Calculated properties

1. cubic AlMoFe2 (Fm-3m, No. 225): r²SCAN unit cell volume (Z = 4) 207.2 Å³
2. rhombohedral Zn3Ge5 (R-3m, No. 166): GGA-PBEsol unit cell volume (hexagonal axes, 24 atoms) 424.1 Å³
3. tetragonal Mn2HoGe2 (I4/mmm, No. 139): r²SCAN unit cell volume 178.9 Å³, number of atoms in the cell 10
4. NiCu2Si (I-4m2): r²SCAN unit cell volume 89.07 Å³, number of formula units Z 2
5. monoclinic PdLaNaO3 (C2/m, No. 12): r²SCAN unit cell volume 340.6 Å³, number of formula units Z 4
6. cubic PtTl2Cl6 (Fm-3m, No. 225): HSEsol unit cell volume 921.2 Å³, number of formula units Z 4
7. orthorhombic CuPt2Co (Cmmm, No. 65): r²SCAN unit cell volume 107.8 Å³, number of formula units Z 2
8. MnP-type RhAs: r2SCAN+rVV10 unit cell volume (8 atoms) 123.6 Å³
9. bertrandite (Be4Si2O9H2): r2SCANh unit cell volume 601.8 Å³, number of formula units Z 4
10. orthorhombic Sn2Al2Se3S (Fmm2, No. 42): GGA-PBEsol unit cell volume (32 atoms) 793.2 Å³
11. tetragonal BiLaK (I4/mmm, No. 139): PET-OMAD-S (machine-learned potential) unit cell volume (12 atoms) 478.3 Å³
12. rhombohedral AlZnAsSe (R3m, No. 160): r2SCAN+rVV10 unit cell volume (hexagonal axes) 270.7 Å³, number of formula units Z 3, volume per atom 22.56 Å³
13. rhombohedral AgNb2C (R-3m, No. 166): r²SCAN unit cell volume (hexagonal axes, Z = 3) 182.4 Å³, volume per atom 15.20 Å³
14. tetragonal GaBe2CuS4 (I-4, No. 82): HSE06 unit cell volume (16 atoms) 262.6 Å³, volume per atom 16.41 Å³
15. trigonal Hg4Cd2S5Te (P3, No. 143): PET-OMat-S (machine-learned potential) unit cell volume 338.5 Å³, number of formula units Z 1
16. monoclinic CdMg3Ge4O8 (Pm, No. 6): SevenNet-0 (machine-learned potential) unit cell volume 243.5 Å³, number of formula units Z 1, volume per atom 15.22 Å³
17. Zr4RuRh3 (Amm2): PET-OMAD-S (machine-learned potential) unit cell volume 279.1 Å³, number of formula units Z 2
18. cubic PdLiH3 (Pm-3m, No. 221): GGA-PBEsol unit cell volume 41.65 Å³, number of atoms in the cell 5, volume per atom 8.330 Å³
19. orthorhombic CuSeO4 (Pnma, No. 62): r2SCAN+rVV10 unit cell volume (24 atoms) 290.6 Å³
20. Si29C31 (Cm): r²SCAN unit cell volume (120 atoms) 1220 Å³
21. monoclinic Al12Pd7 (Pm, No. 6): r²SCAN unit cell volume (19 atoms) 312.0 Å³, volume per atom 16.42 Å³
22. rhombohedral IrNd6O12 (R-3, No. 148): r²SCAN unit cell volume (hexagonal axes) 866.4 Å³, number of formula units Z 3, volume per atom 15.20 Å³
23. orthorhombic TaHf2Y (Pmm2, No. 25): PET-OMat-S (machine-learned potential) unit cell volume (Z = 1) 92.09 Å³, volume per atom 23.02 Å³
24. Cs2CuAsBr6 (Fm-3m): GGA-PBE unit cell volume (40 atoms) 1268 Å³
25. rhombohedral Bi2Se3 (R-3m): PET-OMat-S+D3(BJ) (machine-learned potential) unit cell volume (hexagonal axes) 425.2 Å³, number of formula units Z 3
26. NaPb4B3N6 (Im-3m): HISS unit cell volume 428.9 Å³, number of atoms in the cell 28
27. orthorhombic Co2MgO4 (Pmmn, No. 59): PET-MAD-S 1.6 (machine-learned potential) unit cell volume 264.7 Å³, number of formula units Z 4
28. TlY(CO3)2 (R-3): r²SCAN unit cell volume (hexagonal axes) 440.4 Å³, number of formula units Z 3
29. trigonal Sc3As2S (P-3m1, No. 164): GGA-PBEsol unit cell volume 113.4 Å³, number of atoms in the cell 6, volume per atom 18.90 Å³
30. orthorhombic LaSi (Cmcm, No. 63): r²SCAN unit cell volume (16 atoms) 412.8 Å³
31. monoclinic MgCu2SiS3Te (Cm, No. 8): HISS unit cell volume (Z = 2) 332.0 Å³
32. Cd2Hf3O8 (C2/m): r²SCAN unit cell volume 360.5 Å³, number of atoms in the cell 26